Calculated properties

compound, symmetry, method, result
inverse Heusler Mn2NiGa, F-43m, r2SCAN + SOC, net spin magnetization 0.10 T
Cs2TiBr4, I4/mmm, r2SCAN+U+rVV10, average net Bader charge per Cs atom 0.85 e; average net Bader charge per Ti atom 1.47 e; average net Bader charge per Br atom -0.79 e